formula, symmetry, functional, remark, formation energy [eV per atom], lab value
Re2PCl13, "P2_1/m, monoclinic", r2SCAN+rVV10, -, -0.9, -
CsGeAsTe3, "P2_1/m, monoclinic", r2SCAN+rVV10, -, -0.4, -
Hf3TaFe4, "P4/mmm, tetragonal", SevenNet-l3i5 (machine-learned potential), -, -0.4, -
KHg2AlBr4, "P1, triclinic", r2SCAN+rVV10, -, -1.1, -
Cu2GaBTe2Se2, "C2, monoclinic", PET-MAD-S 1.6 (machine-learned potential), -, -0.2, -
Rh2CdLi3, "Cmmm, orthorhombic", LDA, -, -0.2, -
La2Er2In2O, I4/mmm, r2SCAN, -, -1.5, -
C10H10BCl3CuF4N2S2, P-1, r2SCAN+rVV10, -, -0.6, -
Rb2Hg3Te4, "Pbcn, orthorhombic", r2SCAN+rVV10, -, -0.6, -
LaAuAsH, "P3m1, trigonal", PET-OMat-S (machine-learned potential), -, -0.8, -
CeSc3S6, "P2_1/m, monoclinic", r2SCAN, -, -2.2, -
Sr2SnPbBr8, "C2/m, monoclinic", MS1, doubtful: it includes the strain energy of another functional's geometry, -1.6, -
Ca3ScPt4, "P4/mmm, tetragonal", SevenNet-0 (machine-learned potential), -, -1.0, -
MoCo3Si5, "P3m1, trigonal", HSE06, -, -0.2, -
H3PO4, "P2_1/c, monoclinic", PBE, -, -1.5, formation enthalpy -1284.4 kJ/mol (298 K)
VCoGe, I4mm, LDA, -, -0.2, -
La3Y5ScGa6, "F222, orthorhombic", r2SCAN, -, -0.5, -
CaScPd6, "P4/mmm, tetragonal", r2SCAN, -, -0.7, -
LaHfSbO6, "Pna2_1, orthorhombic", r2SCAN+rVV10, -, -3.1, -
Ba2Pt2Pd2P3, I-4m2, AM05, doubtful: it includes the strain energy of another functional's geometry, -0.9, -
SrLaPd2As2, "P-3m1, trigonal", PBEsol, -, -1.1, -
Cd8S3Se4Te, "P4/mmm, tetragonal", PET-OMat-S (machine-learned potential), -, -0.4, -
FeTiO3, "Cmcm, orthorhombic", r2SCAN+U, -, -2.5, "FeTiO3 (trigonal, R-3): formation enthalpy -1237.6 kJ/mol (298 K)"
β-TlNO3, -, r2SCAN, -, -0.6, TlNO3 (Pnma): formation enthalpy -58.2 kcal/mol (298 K)